Calculated properties

At the DFT-HSE06 level, the (001) surface of Ba2NiF6 (I4/mmm) (ending in half a plane of Ba over 2 F, from the bulk band edges) shows a surface ionization energy of 4.5 eV. According to DFT-r2SCAN, a (101)-oriented La$_3$CuO$_2$S$_3$ surface (Pnma, no. 62) (terminated by S over La and S, from the bulk band edges) has a surface ionization energy of 4.5 eV. At the HISS level, a (110)-oriented Cs$_2$NaTiF$_6$ surface (Fm$\bar{3}$m, no. 225) (6.2 Å film) (remark: doubtful: this k-mesh is coarse for a metal) shows a surface ionization energy of 5.2 eV. According to DFT-HSE06, a (100)-oriented Wadsley–Roth Nb$_9$VO$_{25}$ surface (terminated by half a layer of O over NbO$_2$, from the bulk band edges) has a surface ionization energy of 8.3 eV. According to DFT-HSE06, a (101)-oriented RbBaMnO$_4$ surface (Pnma, no. 62) (terminated by 2 O over Rb, from the bulk band edges) has a surface ionization energy of 5.4 eV. At the DFT-r2SCAN level, the (100) surface of SrCuSF (P4/nmm) (ending in SrCuSF over SrCuSF, from the bulk band edges) shows a surface ionization energy of 3.5 eV. At the DFT (LDA) level, a (10$\bar{1}$0)-oriented MgPb$_2$S$_2$Se surface (P$\bar{3}$m1, no. 164) (14.0 Å film) shows a surface ionization energy of 4.9 eV. According to DFT-r2SCAN, a (102)-oriented BaMgBiH surface (P4/nmm, no. 129) has a surface ionization energy of 3.7 eV.